crystal; space group; method; result
Na2HgOBr2; Cmcm; r²SCAN+rVV10; "field gradient Vzz (Na) -1.34 ×10²¹ V/m²; field gradient's asymmetry (Na) 0.40; quadrupole coupling size (Na) 3.37 MHz; highest NQR line (Na) 1.73 MHz; field gradient Vzz (O) -12.5 ×10²¹ V/m²; field gradient's asymmetry (O) 0.33"
Mg3WIr4; P4/mmm; r2SCAN meta-GGA; "field gradient Vzz (W) -2.09 ×10²¹ V/m²; field gradient's asymmetry (W) 0.00"
V2MoSe2S4; P3m1; r²SCAN+rVV10; "field gradient Vzz (Mo) -5.86 ×10²¹ V/m²; field gradient's asymmetry (Mo) 0.00; quadrupole coupling size (Mo) 3.12 MHz; highest NQR line (Mo) 0.935 MHz"
Ca8In2Ga; C2/m; r2SCAN meta-GGA; "field gradient Vzz (In) -7.22 ×10²¹ V/m²; field gradient's asymmetry (In) 0.62; quadrupole coupling size (In) 135 MHz; highest NQR line (In) 21.7 MHz; field gradient Vzz (Ga) 2.67 ×10²¹ V/m²"
RhAuSb6; C2/m; r²SCAN+rVV10; "field gradient Vzz (Rh) -1.38 ×10²¹ V/m²; field gradient's asymmetry (Rh) 0.82"
FeNi6Pd; P4/mmm; r2SCAN meta-GGA; "field gradient Vzz (Fe) -1.29 ×10²¹ V/m²; field gradient's asymmetry (Fe) 0.00; field gradient Vzz (Pd) -1.37 ×10²¹ V/m²; field gradient's asymmetry (Pd) 0.00; quadrupole coupling size (Pd) 21.9 MHz; highest NQR line (Pd) 6.58 MHz"
Ca3La4Co2; C2/m; r2SCAN meta-GGA; "field gradient Vzz (Co) -10.2 ×10²¹ V/m²; field gradient's asymmetry (Co) 0.30; quadrupole coupling size (Co) 103 MHz; highest NQR line (Co) 21.9 MHz"
ZrIr3B4; P63/m; r2SCAN meta-GGA; "field gradient Vzz (Zr) 0.89 ×10²¹ V/m²; field gradient's asymmetry (Zr) 0.00; quadrupole coupling size (Zr) 3.80 MHz; highest NQR line (Zr) 1.14 MHz"
CrHf3Se8; R-3m; r²SCAN+rVV10; "field gradient Vzz (Cr) -2.24 ×10²¹ V/m²; field gradient's asymmetry (Cr) 0.00; quadrupole coupling size (Cr) 8.14 MHz; highest NQR line (Cr) 4.07 MHz; field gradient Vzz (Hf) -5.36 ×10²¹ V/m²; field gradient's asymmetry (Hf) 0.74"
PSe; C2/m; r²SCAN+rVV10; "field gradient Vzz (P) -9.81 ×10²¹ V/m²; field gradient's asymmetry (P) 0.37; field gradient Vzz (Se) -47.2 ×10²¹ V/m²; field gradient's asymmetry (Se) 0.32"
Ba6IrIn2; P2_1/c; r2SCAN meta-GGA; "field gradient Vzz (In) -2.98 ×10²¹ V/m²; field gradient's asymmetry (In) 0.45; quadrupole coupling size (In) 55.6 MHz; highest NQR line (In) 9.11 MHz"
MgAu2Zn4; R-3m; r2SCAN meta-GGA; "field gradient Vzz (Mg) -0.25 ×10²¹ V/m²; field gradient's asymmetry (Mg) 0.00; quadrupole coupling size (Mg) 1.21 MHz; highest NQR line (Mg) 0.362 MHz"
Fe2NiPt8; C2/m; r2SCAN meta-GGA; "field gradient Vzz (Fe) -1.24 ×10²¹ V/m²; field gradient's asymmetry (Fe) 0.38; field gradient Vzz (Ni) 4.72 ×10²¹ V/m²; field gradient's asymmetry (Ni) 0.45; quadrupole coupling size (Ni) 18.5 MHz; highest NQR line (Ni) 9.56 MHz"
Rb3Mg2SnBr9; P-3m1; r²SCAN+rVV10; "field gradient Vzz (Mg) 0.047 ×10²¹ V/m²; field gradient's asymmetry (Mg) 0.00; quadrupole coupling size (Mg) 0.226 MHz; highest NQR line (Mg) 0.068 MHz; field gradient Vzz (Sn) -0.45 ×10²¹ V/m²; field gradient's asymmetry (Sn) 0.00"
Cs3LiP2O7; C222_1; r2SCAN meta-GGA; "field gradient Vzz (Li) -0.124 ×10²¹ V/m²; field gradient's asymmetry (Li) 0.81; quadrupole coupling size (Li) 0.120 MHz; highest NQR line (Li) 0.066 MHz; field gradient Vzz (P) 6.58 ×10²¹ V/m²; field gradient's asymmetry (P) 0.08"
Sc2Hf4In3N3; C2/c; r2SCAN meta-GGA; "field gradient Vzz (Sc) 1.72 ×10²¹ V/m²; field gradient's asymmetry (Sc) 0.23; quadrupole coupling size (Sc) 9.14 MHz; highest NQR line (Sc) 1.95 MHz"
Mn2Co2Ni2InGa; P-4m2; r2SCAN meta-GGA; "field gradient Vzz (Co) -0.86 ×10²¹ V/m²; field gradient's asymmetry (Co) 0.39; quadrupole coupling size (Co) 8.75 MHz; highest NQR line (Co) 1.85 MHz; field gradient Vzz (Ni) -0.38 ×10²¹ V/m²; field gradient's asymmetry (Ni) 0.36"
Pd2ScF8; C2/m; r2SCAN meta-GGA; "field gradient Vzz (Sc) -1.27 ×10²¹ V/m²; field gradient's asymmetry (Sc) 0.77; quadrupole coupling size (Sc) 6.76 MHz; highest NQR line (Sc) 1.36 MHz"
MgNi4In; F-43m; r2SCAN meta-GGA; "field gradient Vzz (Mg) 0.00 ×10²¹ V/m²; field gradient Vzz (Ni) -3.22 ×10²¹ V/m²; field gradient's asymmetry (Ni) 0.00; quadrupole coupling size (Ni) 12.6 MHz; highest NQR line (Ni) 6.32 MHz; field gradient Vzz (In) 0.00 ×10²¹ V/m²"
Cs2US2Cl4; C2/m; r²SCAN+rVV10; "field gradient Vzz (S) 0.36 ×10²¹ V/m²; field gradient's asymmetry (S) 0.07; quadrupole coupling size (S) 0.606 MHz; highest NQR line (S) 0.303 MHz; field gradient Vzz (Cl) 5.18 ×10²¹ V/m²; field gradient's asymmetry (Cl) 0.88"
CaAg2ZnF8; P-1; r2SCAN meta-GGA; "field gradient Vzz (Ag) -16.3 ×10²¹ V/m²; field gradient's asymmetry (Ag) 0.19; field gradient Vzz (Ca) 4.19 ×10²¹ V/m²; field gradient's asymmetry (Ca) 0.12; quadrupole coupling size (Ca) 4.13 MHz; highest NQR line (Ca) 0.884 MHz"
LiBi(BO3)2; R-3; r2SCAN meta-GGA; "field gradient Vzz (Li) -0.059 ×10²¹ V/m²; field gradient's asymmetry (Li) 0.00; quadrupole coupling size (Li) 0.057 MHz; highest NQR line (Li) 0.029 MHz; field gradient Vzz (Bi) -2.16 ×10²¹ V/m²; field gradient's asymmetry (Bi) 0.00"
Sr3Ag; P4/mmm; r2SCAN meta-GGA; "field gradient Vzz (Ag) -0.13 ×10²¹ V/m²; field gradient's asymmetry (Ag) 0.00"
Sr2Rh4PtSn3; P-4m2; r2SCAN meta-GGA; "field gradient Vzz (Sr) -1.32 ×10²¹ V/m²; field gradient's asymmetry (Sr) 0.22; quadrupole coupling size (Sr) 9.76 MHz; highest NQR line (Sr) 1.62 MHz"